Calculated properties

compound, space group, system, theory, remark, result
Au1 S1, C2/m, conduction-band electrons, HSE06+SOC, -, highest power factor normalised by the relaxation time at 300 K 12 ×10¹⁰ W/(m K² s); highest power factor normalised by the relaxation time at 600 K 28 ×10¹⁰ W/(m K² s); highest power factor normalised by the relaxation time at 900 K 47 ×10¹⁰ W/(m K² s)
Cl1 H3 K2 Pd1, Amm2, -, HSE06+BSE, -, 50th-percentile optical transition energy 6.380 eV
I4/mmm La2BiO2(103) on I4/mcm KInTe2(211), -, -, r²SCAN+rVV10 with HSE06 band edges, this method failed a lab check: a barrier's change between two metals on one substrate, n-type Schottky barrier height 0.24 eV; p-type Schottky barrier height 1.37 eV
film of cubic NbN(100) on SiC(100) (F-43m), -, -, r²SCAN+rVV10, -, shortest nearest-neighbour distance across the interface 2.11 Å; interfacial dipole shift -3.72 eV
As5 Nd1 O15 Rb2, Cc, -, r²SCAN, -, bulk modulus 45 GPa
W3SbO12(NO2), R-3m, -, r²SCAN+U, -, bulk modulus 134 GPa
Ba2 O6 Y1 Zr1, C2/m, (001)-plane biaxial strain: -2.4%, PBEsol, -, wavenumber of the lowest-lying optical phonon at the Brillouin zone centre (negative if imaginary) 81.13 cm⁻¹
Sc4CoAu, C2/c, -, r²SCAN, -, mean atoms-in-molecules (AIM) basin volume for Sc 13.9 Å3; mean atoms-in-molecules (AIM) basin volume for Co 25.6 Å3; mean atoms-in-molecules (AIM) basin volume for Au 40.5 Å3
C2H6SeSCl2, P21, -, r²SCAN+rVV10, -, shortest C–H bond length 1.09 Å; shortest C–S bond length 1.79 Å; shortest Se–S bond length 2.27 Å; shortest Se–Cl bond length 2.35 Å
Cu3 Si3 Ti1, Amm2, -, r²SCAN, -, formation energy -0.2 eV/atom
Ir3 Ru1, Pm-3m, -, r²SCAN, -, reflectivity (450 nm) 75 %; reflectivity (550 nm) 74 %; reflectivity (633 nm) 74 %; reflectivity (650 nm) 74 %
Cl6 Gd1 K1 Rb2, Fm-3m, -, r²SCAN+rVV10 shifted to the HSE06 gap, -, "zero-frequency electronic refractive index 1.57; high-frequency dielectric constant 2.47; index of refraction n for 589 nm light 1.59; Abbe number V_d 49; E_onset (direct absorption, α = 1/μm) 6.21 eV; calculated absorption onset energy minus bandgap 0.07 eV"
In3 La3 Pt1 Rh2, P-62m, -, r²SCAN, -, Im ε_inter at ħω = 3 eV 13; Im ε_inter at ħω = 5 eV 8.3
As1 Ca2 O7 V1, Cm, hole transport, HSE06+SOC, -, thermopower at 900 K for a doping level of 1e+18 cm⁻³ 854 μV/K; thermopower at 900 K for a doping level of 1e+19 cm⁻³ 656 μV/K; thermopower at 900 K for a doping level of 1e+20 cm⁻³ 458 μV/K; thermopower at 900 K for a doping level of 1e+21 cm⁻³ 263 μV/K
Ca1 Pu2 Te4, I-42d, -, r²SCAN+rVV10, -, valence band edge splitting ΔE_v between spin channels 0.20 eV; opposite-spin conduction band edge above the CBM 1.27 eV
Cr1 Mn1 Mo1 Ti1, F-43m, -, r²SCAN, -, ε_1 at 633 nm 13; imaginary part of the relative permittivity at 633 nm 37
HfZr3P4, P3m1, -, r²SCAN, -, stiffness coefficient c11 222 GPa; stiffness coefficient c12 96.1 GPa; stiffness coefficient c13 101 GPa; stiffness coefficient c33 265 GPa; stiffness coefficient c44 128 GPa; stiffness coefficient c14 0.1 GPa
B5 K1 O9 Pb1, P21/c, -, r²SCAN, -, energy above the hull (EAH) 0.0 meV per atom; energy of cohesion 6.21 eV/atom; mass density 3.80 g/cc; E_form (SOC) -2.432 eV/atom
La1 Mg4 Si2, P42/mnm, -, r²SCAN, -, bare conduction-electron plasma energy E_p 4.07 eV; minimum Drude plasma frequency over polarization directions 3.84 eV; energy of the lowest-lying plasmon 13.06 eV; plasmonic FOM (−Re ε/Im ε) at 633 nm 0.08; solar absorptance α_s (opaque) 42 %; visible transmittance T_vis at a film thickness of 10 nm 24 %
Ag1 Cl6 Re1, R-3, -, r²SCAN, -, average partial charge on silver by Bader partitioning 0.73 e; average partial charge on rhenium by Bader partitioning 1.95 e; average partial charge on chlorine by Bader partitioning -0.45 e
ordered Cs1.5Na0.5Te, Ibam, -, r²SCAN+rVV10, -, shortest Na–Te bond length 3.19 Å; shortest Cs–Te bond length 3.70 Å
Ge3 Se2 Te1, P3m1, -, r²SCAN+SOC, "The undoped crystal's own electrons and holes change the coefficient by 10 μV/K or more up to 10¹⁸ per cm³ at 600 K and up to 10¹⁹ at 900 K, and the second set's often at heavier doping and lower temperature too. Those values, of which some even have their sign reversed, hang on the gap, and on giving electrons and holes the same relaxation time. r2SCAN usually makes a gap too narrow. HSE06 gives these bands a gap of 0.55 eV", ratio of a-axis electrical conductivity to relaxation time at 300 K without doping 0.00081 ×10¹⁸ per Ω m s; ratio of a-axis electrical conductivity to relaxation time at 600 K without doping 0.14 ×10¹⁸ per Ω m s; ratio of a-axis electrical conductivity to relaxation time at 900 K without doping 1.1 ×10¹⁸ per Ω m s; relaxation-time-normalized electrical conductivity of the undoped crystal parallel to the c axis at 600 K 0.17 ×10¹⁸ per Ω m s; relaxation-time-normalized electrical conductivity of the undoped crystal parallel to the c axis at 900 K 1.2 ×10¹⁸ per Ω m s
Ca5SnS6, C2/m, -, r²SCAN, -, stiffness coefficient c11 110 GPa; stiffness coefficient c12 32.2 GPa; stiffness coefficient c13 40.4 GPa; stiffness coefficient c22 110 GPa; stiffness coefficient c23 40.3 GPa; stiffness coefficient c33 101 GPa
Li1 S3 Ta1, C2/m, -, r²SCAN, -, energy above the hull (EAH) 24 meV per atom; energy of cohesion 4.89 eV/atom; mass density 4.71 g/cc; E_form (SOC) -1.211 eV/atom
ordered Ba0.5Sr0.5F, R-3m, (0001)-plane biaxial strain: +1.5%, PBEsol, -, volume 28 Å³ per atom
Mg1 O6 Pb2 Re1, Fm-3m, -, r²SCAN, -, magnetic transition temperature (MFA) 323 K; Curie–Weiss θ 323 K; total magnon bandwidth W_mag 294 meV
Fe6 In1 N2 Zn1, R-3m, -, r²SCAN, -, ρλ figure of merit along the worst transport axis 23.5 ×10⁻¹⁶ Ω m²; charge-current spin polarization P_j -2 %
Cd1 O8 P2 Ti1, C2/m, -, r²SCAN, -, energy above the hull (EAH) 5 meV per atom; energy of cohesion 5.45 eV/atom; mass density 4.01 g/cc
CaNi6B4, P-3m1, -, r²SCAN, -, formation energy -0.3 eV/atom
Cr3MnSn2, P4mm, -, vdW-DF2, -, volume 15 Å³ per atom
Ca1 Ga1 Ge1 Zn2, Imm2, -, r²SCAN, -, Ca-3d N(E_F) per eV per Ca atom 0.21; Zn-3d N(E_F) per eV per Zn atom 0.008; Ga-4s N(E_F) per eV per Ga atom 0.049; Ga-4p N(E_F) per eV per Ga atom 0.19; Ge-4s N(E_F) per eV per Ge atom 0.014; Ge-4p N(E_F) per eV per Ge atom 0.17
Ag2 H1 O9 P3, P-1, -, r²SCAN, -, average partial charge on silver by Bader partitioning 0.76 e; average partial charge on hydrogen by Bader partitioning 0.68 e; average partial charge on phosphorus by Bader partitioning 3.86 e; average partial charge on oxygen by Bader partitioning -1.53 e